At the r2SCAN+rVV10 level, NaPr₂RuO₆ (#14) shows a unit cell volume (20 atoms) of 258.2 Å³.
At the PET-OMAD-S (machine-learned potential) level, AlNb₄Mo₅ (#123) shows a unit cell volume (Z = 1) of 160.6 Å³.
According to r²SCAN, Mn3Al3Ge (P4/nmm) has a unit cell volume (Z = 2) of 203.6 Å³ and a volume per atom of 14.54 Å³.
According to SevenNet-l3i5 (machine-learned potential), ScGaAlN3 (Cmcm) has a unit cell volume of 241.9 Å³, a number of atoms in the cell of 24 and a volume per atom of 10.08 Å³.
According to AM05, Ba₃Al₂Zn (#123) has a unit cell volume of 196.5 Å³ and a number of formula units Z of 1.
According to EAM (force field), Au₂Ag (#139) has a unit cell volume (6 atoms) of 101.3 Å³.
At the PBEsol level, CaMgS₂O₈ (#164) shows a unit cell volume of 147.8 Å³, a number of atoms in the cell of 12 and a volume per atom of 12.32 Å³.
At the optB88-vdW level, Nb₃ZrN₄ (#187) shows a unit cell volume of 88.46 Å³, a number of formula units Z of 1 and a volume per atom of 11.06 Å³.
According to r2SCAN+rVV10, Cs2SrZnCl6 (Fm-3m) has a unit cell volume (40 atoms) of 1172 Å³ and a volume per atom of 29.31 Å³.
According to MACE-MPA-0 (machine-learned potential), SrSnO₃ (#127) has a unit cell volume of 137.2 Å³, a number of atoms in the cell of 10 and a volume per atom of 13.72 Å³.
At the revPBE level, rutile CrO₂ (#136) shows a unit cell volume of 58.80 Å³ and a number of formula units Z of 2.
At the MACE-MPA-0 (machine-learned potential) level, Co₂Ni₂GeSi (#187) shows a unit cell volume of 67.33 Å³, a number of atoms in the cell of 6 and a volume per atom of 11.22 Å³.
According to MACE-MPA-0 (machine-learned potential), Pb₂SnCd₂Te₅ (#160) has a unit cell volume (hexagonal axes) of 965.1 Å³ and a number of formula units Z of 3.
According to r²SCAN, Rb₅AgO₂Te (#123) has a unit cell volume of 307.2 Å³ and a number of formula units Z of 1.
According to PBEsol, NaVN₂ (#227) has a unit cell volume of 545.3 Å³ and a number of atoms in the cell of 32.
According to r²SCAN, chalcopyrite CuInTe₂ has a unit cell volume of 485.2 Å³ and a number of atoms in the cell of 16.
At the r2SCAN+rVV10 level, TlPO₃ (#62) shows a unit cell volume (20 atoms) of 318.8 Å³.
At the PBEsol level, KRb₄AuO₂Te (#123) shows a unit cell volume of 290.7 Å³ and a number of formula units Z of 1.
According to PBE, Ru₂PtCuAl (#107) has a unit cell volume (Z = 2) of 137.4 Å³.
According to HSE06, LaYI₂Cl₄ (#5) has a unit cell volume of 687.8 Å³ and a number of formula units Z of 2.
At the PET-OMAD-S (machine-learned potential) level, Nb₂O₅ (#12) (remark: doubtful: a label or description may not fit the structure that was computed) shows a unit cell volume (Z = 2) of 250.5 Å³.
At the PBEsol level, Ruddlesden-Popper Sr2ZrO4 (I4/mmm) shows a unit cell volume of 214.0 Å³ and a number of formula units Z of 2.
At the SevenNet-0 (machine-learned potential) level, Sr₆CSeCl₆ (#123) shows a unit cell volume of 422.2 Å³ and a number of atoms in the cell of 14.
At the PBE+U level, Fe₆ZnO₈ (#225) shows a unit cell volume of 838.8 Å³ and a number of formula units Z of 4.